Simulation summary

[r2SCAN with spin–orbit coupling] ZrI2 [Pmn21] (remark: The undoped crystal's own electrons and holes change the coefficient by 10 μV/K or more up to 10¹⁸ per cm³ at 300 K, up to 10²⁰ at 600 K and up to 10²⁰ at 900 K, and the second set's often at heavier doping and lower temperature too. Those values, of which some even have their sign reversed, hang on the gap, and on giving electrons and holes the same relaxation time. r2SCAN usually makes a gap too narrow. HSE06 gives these bands a gap of 0.65 eV): thermopower of the undoped material at 300 K assuming DOS-proportional scattering = 369 μV/K, thermopower of the undoped material at 600 K assuming DOS-proportional scattering = 158 μV/K, thermopower of the undoped material at 900 K assuming DOS-proportional scattering = 52 μV/K
[HSE06 with spin–orbit coupling] GeSb4S7 [P21/m]: thermopower of the undoped material at 900 K assuming DOS-proportional scattering = -775 μV/K
[HSE06 with spin–orbit coupling] ZnIn2SnSb4 [I-42m, No. 121]: thermopower of the undoped material at 300 K assuming DOS-proportional scattering = -331 μV/K, thermopower of the undoped material at 600 K assuming DOS-proportional scattering = -157 μV/K, thermopower of the undoped material at 900 K assuming DOS-proportional scattering = -114 μV/K
[r2SCAN with spin–orbit coupling] MoCr2Si6 [C222, No. 21] (remark: The undoped crystal's own electrons and holes change the coefficient by 10 μV/K or more up to 10¹⁹ per cm³ at 600 K and up to 10²⁰ at 900 K, and the second set's often at heavier doping and lower temperature too. Those values hang on the gap, and on giving electrons and holes the same relaxation time. HSE06 gives these bands a gap of 1.10 eV): thermopower of the undoped material at 300 K assuming DOS-proportional scattering = 50 μV/K, thermopower of the undoped material at 600 K assuming DOS-proportional scattering = 69 μV/K, thermopower of the undoped material at 900 K assuming DOS-proportional scattering = 83 μV/K
[r2SCAN with spin–orbit coupling] Ag2CdSiTe2Se2 [C2, No. 5] (remark: The undoped crystal's own electrons and holes change the coefficient by 10 μV/K or more up to 10¹⁹ per cm³ at 900 K, and the second set's often at heavier doping and lower temperature too. Those values hang on the gap, and on giving electrons and holes the same relaxation time. r2SCAN usually makes a gap too narrow. HSE06 gives these bands a gap of 1.18 eV): thermopower of the undoped material at 600 K assuming DOS-proportional scattering = -612 μV/K, thermopower of the undoped material at 900 K assuming DOS-proportional scattering = -394 μV/K
[r2SCAN with spin–orbit coupling] HgAs2O6 [P-31m]: thermopower of the undoped material at 900 K assuming DOS-proportional scattering = -745 μV/K
[HSE06 with spin–orbit coupling] BiCuO2 [P21/m]: thermopower of the undoped material at 900 K assuming DOS-proportional scattering = -967 μV/K
[HSE06 with spin–orbit coupling] Hg2CdTeSe2 [Cmc21]: thermopower of the undoped material at 300 K assuming DOS-proportional scattering = -458 μV/K, thermopower of the undoped material at 600 K assuming DOS-proportional scattering = -208 μV/K, thermopower of the undoped material at 900 K assuming DOS-proportional scattering = -136 μV/K
[HSE06 with spin–orbit coupling] TaRhGe [Pnma, No. 62]: thermopower of the undoped material at 300 K assuming DOS-proportional scattering = -26 μV/K, thermopower of the undoped material at 600 K assuming DOS-proportional scattering = -30 μV/K, thermopower of the undoped material at 900 K assuming DOS-proportional scattering = -28 μV/K
[HSE06 with spin–orbit coupling] CaYCuTe2Se [Cmcm, No. 63]: thermopower of the undoped material at 600 K assuming DOS-proportional scattering = 223 μV/K
[HSE06 with spin–orbit coupling] ZnAl2B28 [P1, No. 1]: thermopower of the undoped material at 600 K assuming DOS-proportional scattering = -343 μV/K, thermopower of the undoped material at 900 K assuming DOS-proportional scattering = -268 μV/K
[r2SCAN with spin–orbit coupling] Ag6SiO4(SeO4) [I41/amd, No. 141] (remark: The undoped crystal's own electrons and holes change the coefficient by 10 μV/K or more up to 10²⁰ per cm³ at 300 K, up to 10²⁰ at 600 K and up to 10²¹ at 900 K, and the second set's often at heavier doping and lower temperature too. Those values, of which some even have their sign reversed, hang on the gap, and on giving electrons and holes the same relaxation time. r2SCAN can close a real gap. HSE06 gives these bands a gap of 0.81 eV): thermopower of the undoped material at 300 K assuming DOS-proportional scattering = -106 μV/K, thermopower of the undoped material at 600 K assuming DOS-proportional scattering = -103 μV/K, thermopower of the undoped material at 900 K assuming DOS-proportional scattering = -104 μV/K